Computed values

DFT (r2SCAN) run on SrLa5In6 in Immm finished: unit cell volume (24 atoms) = 751.9 Å³, volume per atom = 31.33 Å³
r2SCAN+rVV10 run on K2Pt in Fm-3m finished: cell volume = 417.6 Å³, number of formula units Z = 4
DFT (r2SCAN) run on Ga2Y2BN5 in Imm2 finished: cell volume V = 250.4 Å³, number of atoms in the cell = 20, volume per atom = 12.52 Å³
HISS+SOC run on ScVSb in I4/mmm finished: volume of the unit cell (Z = 4) = 236.4 Å³
DFT-PBE run on Hf7ZrC8 in C2/m finished: volume of the unit cell = 405.8 Å³, number of formula units Z = 2
revTPSS run on PtHgPb4 in I422 finished: volume of the unit cell = 305.2 Å³, number of formula units Z = 2
DFT (r2SCAN) run on Ni2Si3P5 in Imm2 finished: volume of the conventional unit cell (Z = 2) = 339.2 Å³
DFT (r2SCAN) run on Sn6GeSi3 in R3m finished: volume of the unit cell (hexagonal axes) = 872.9 Å³, number of formula units Z = 3